At the revPBE+D3(BJ) level, the magnesium zinc oxide Mg<sub>3</sub>ZnO<sub>4</sub> (P4/mmm, No. 123) shows a unit-cell volume of 75.86 Å³, a number of atoms in the cell of 8 and a volume per atom of 9.482 Å³.
According to r²SCAN, the titanium vanadium carbide Ti<sub>3</sub>VC<sub>4</sub> (Cmmm, No. 65) has a cell volume of 157.1 Å³ and a number of formula units Z of 2.
At the PBE+D3(BJ) level, PtSSe (P1, No. 1) shows a conventional cell volume of 222.2 Å³ and a number of formula units Z of 4.
At the SOGGA level, BiSO (I4/mmm, No. 139) shows a unit cell volume (Z = 4) of 219.3 Å³.
At the r²SCAN level, Ir<sub>3</sub>Pd intermetallic (R-3m, No. 166) shows a unit-cell volume (hexagonal axes) of 172.1 Å³ and a number of atoms in the cell of 12.
At the r²SCAN level, Ba<sub>2</sub>Ag<sub>5</sub>Al<sub>5</sub> intermetallic (Amm2, No. 38) shows a volume of the conventional unit cell of 530.9 Å³ and a number of atoms in the cell of 24.
According to PET-OMat-S (machine-learned potential), FeIn4 (Im-3m) has a cell volume V (10 atoms) of 233.4 Å³.
At the PET-MAD-S 1.6 (machine-learned potential) level, the lithium vanadium telluride Li<sub>3</sub>VTe<sub>4</sub> (P-43m, No. 215) shows a conventional cell volume of 281.2 Å³ and a number of formula units Z of 1.
According to r²SCAN, MnPdAgIn (F-43m) has a unit-cell volume of 272.5 Å³ and a number of atoms in the cell of 16.
At the GGA-PBE level, anatase HfO2 (I41/amd) shows a unit cell volume (12 atoms) of 172.4 Å³.
According to r²SCAN, Ga<sub>6</sub>ON<sub>5</sub> (P3m1, No. 156) has a unit cell volume of 279.6 Å³ and a number of formula units Z of 2.
According to GGA-PBE, V<sub>2</sub>Mn<sub>3</sub>Ga<sub>6</sub> intermetallic (Pmmn, No. 59) has a volume of the unit cell of 324.3 Å³ and a number of formula units Z of 2.
At the SevenNet-l3i5 (machine-learned potential) level, TiMnAu<sub>4</sub> intermetallic (C2/m, No. 12) shows a volume of the unit cell of 207.5 Å³ and a number of atoms in the cell of 12.
At the r²SCAN level, the hafnium aluminum carbide Hf<sub>2</sub>Al<sub>4</sub>C<sub>5</sub> (R-3m, No. 166) shows a cell volume (hexagonal axes, Z = 3) of 389.7 Å³.
According to r²SCAN+rVV10, MoTeSe (P-6m2) has a volume of the conventional unit cell of 138.1 Å³ and a number of atoms in the cell of 6.
According to DFT-LDA, the tin oxide SnO<sub>2</sub> (P3<sub>2</sub>21, No. 154) has a unit cell volume (9 atoms) of 132.9 Å³.
According to HSE, SnTa2O6 (C2/c) has a unit cell volume (36 atoms) of 468.0 Å³ and a volume per atom of 13.00 Å³.
According to r²SCAN-L, SiI<sub>4</sub> (Pa-3, No. 205) has a unit cell volume of 1832 Å³ and a number of formula units Z of 8.
According to r²SCAN, MgHfZn<sub>2</sub> intermetallic (P3, No. 143) has a cell volume of 1330 Å³ and a number of formula units Z of 19.
At the revTPSS level, the copper nitride CuN<sub>3</sub> (I4<sub>1</sub>/a, No. 88) shows a unit-cell volume of 399.0 Å³ and a number of formula units Z of 8.
According to GGA-PBE, pyrochlore WO<sub>3</sub> has a volume of the conventional unit cell of 1102 Å³ and a number of atoms in the cell of 64.
According to PET-OMat-S (machine-learned potential), MnRhF6 (R-3) (remark: not the ground state) has a volume of the conventional unit cell (hexagonal axes) of 329.0 Å³, a number of atoms in the cell of 24 and a volume per atom of 13.71 Å³.
At the GGA-PBE level, Ag2TeSe (P212121) shows a conventional cell volume of 410.4 Å³ and a number of formula units Z of 4.
According to MACE-MPA-0+D3(BJ) (machine-learned potential), wurtzite InP has a unit-cell volume of 103.5 Å³ and a number of formula units Z of 2.
At the HSE06+D3 level, Zr<sub>4</sub>I<sub>8</sub>BrCl<sub>3</sub> (Cm, No. 8) shows a unit cell volume of 1228 Å³ and a number of formula units Z of 2.
According to PBE+D3(BJ), Sb<sub>2</sub>Sr<sub>2</sub>CaFe<sub>2</sub>O<sub>8</sub> (I4/mmm, No. 139) has a unit-cell volume of 414.3 Å³ and a number of atoms in the cell of 30.
At the HSE level, Al2B2P3As (P3m1) shows a unit cell volume (8 atoms) of 130.7 Å³.
According to r²SCAN+rVV10, MgPd5P4 (P21/c) has a unit cell volume of 946.2 Å³ and a number of atoms in the cell of 60.
According to DFT-LDA, NbAl<sub>5</sub> intermetallic (Amm2, No. 38) has a conventional cell volume (12 atoms) of 190.8 Å³.
According to r²SCAN+rVV10, Tl(HF)<sub>2</sub>(AsF<sub>6</sub>)F<sub>2</sub> (P2<sub>1</sub>/c, No. 14) has a unit cell volume of 661.4 Å³, a number of formula units Z of 4 and a volume per atom of 11.81 Å³.
According to SevenNet-0 (machine-learned potential), YScAu2O6 (P2/m) has a conventional cell volume (10 atoms) of 141.3 Å³.
According to r²SCAN, the vanadium molybdenum rhenium nitride V<sub>3</sub>Mo<sub>2</sub>Re<sub>4</sub>N<sub>8</sub> (P31m, No. 157) has a volume of the conventional unit cell of 519.2 Å³ and a number of formula units Z of 3.